DFT results

Within r2SCAN+SOC, holes in CuSrP (P63/mmc, no. 194) (remark: The undoped crystal's own electrons and holes change the coefficient by 10 μV/K or more up to 10²⁰ per cm³ at 300 K, up to 10²⁰ at 600 K and up to 10²⁰ at 900 K, and the second set's often at heavier doping and lower temperature too. Those values hang on the overlap, and on giving electrons and holes the same relaxation time. r2SCAN can close a real gap. HSE06 gives these bands a gap of 0.35 eV) is found to have a Seebeck coefficient (1e+18 cm⁻³ doping, 600 K) of 14 uV/K, a Seebeck coefficient (1e+19 cm⁻³ doping, 600 K) of 18 uV/K, a Seebeck coefficient (1e+20 cm⁻³ doping, 600 K) of 54 uV/K and a Seebeck coefficient (1e+21 cm⁻³ doping, 600 K) of 45 uV/K.
Al4Pd3Ir (P4/mmm, no. 123) was studied in r²SCAN, where its average net Bader charge per Ir atom equals -2.53 e, its average net Bader charge per Pd atom equals -1.77 e and its average net Bader charge per Al atom equals 1.96 e.
Within r2SCAN+rVV10, C4H18B2P2 (P21/c, no. 14) is found to have a P 3p electron count per atom (filled states) of 2.8.
N on the W site in wurtzite-derived WZn3N4 was studied in r2SCAN with HSE06 band edges, where its trap level Et − Ev (+3/+2) equals 1.19 eV, its trap depth Ec − Et (+3/+2) equals 2.65 eV, its trap level Et − Ev (+2/-1) equals 1.61 eV and its trap depth Ec − Et (+2/-1) equals 2.23 eV.
Within LDA, α-O (C2/m) (at 3 GPa) is found to have a net magnetization of 1.00 μ_B/atom.
Within r2SCAN with HSE06 band edges, MoSi2 in contact with CdS (10-10) (remark: this method failed a lab check: a barrier's change between two contacts on one III–V crystal; this method failed a lab check: a barrier's change between two nitrides or other such compounds on Si or Ge) is found to have an electron Schottky barrier of 0.195 eV and a hole Schottky barrier of 1.97 eV.
Within r2SCAN+rVV10, amorphous In38Al29Sn17Ga16 oxide (remark: a learned potential made the glass) is found to have a minimum thermal conductivity at room temperature (Cahill-Pohl model) of 1.1 W m-1 K-1, a Cahill–Pohl κ_min(T → ∞) of 1.2 W m-1 K-1, a longitudinal speed of sound of 5.73 km/s and a transverse sound velocity of 2.94 km/s.
VMnB4 (P6/mmm) was studied in r²SCAN, where its V-3d N(EF) per eV per V atom equals 0.96, its Mn-3d N(EF) per eV per Mn atom equals 0.55 and its B-2p N(EF) per eV per B atom equals 0.061.